According to self-consistent phonons (a learned potential corrected by r2SCAN+rVV10, on DFT's structure as the potential relaxed it when warm), nitryl fluoride (NO2F) [Cmcm] (temperature: 77) has a vibrational entropy at 77 K from SCPH with an r2SCAN-corrected machine-learning potential of 30.0 J/(mol K) and a dynamical stabilization temperature (SCPH, r2SCAN-corrected potential) of 0.0 K.